First-principles data

At the HSE06 level and multiphonon plus radiative capture, with detailed balance level, Hg in Al8Ga28N36 shows a DLTS peak temperature of 628 K.